Simulation summary

1. Rb2Li14Pb3O14 (space group Immm, No. 71), substitutional N on the O site, 8l site at (0, 0.19, 0.37): r2SCAN with HSE06 band edges (remark: further charges may be stable) no. of unpaired electrons for defect charge +3 2, no. of unpaired electrons for defect charge +2 1, no. of unpaired electrons for defect charge 0 1, no. of unpaired electrons for defect charge -1 0.00
2. MoOF (space group Pmn2_1, No. 31): r2SCAN+U, by a search for non-collinear orders net magnetisation with non-collinear spins allowed 0.00 μB per formula unit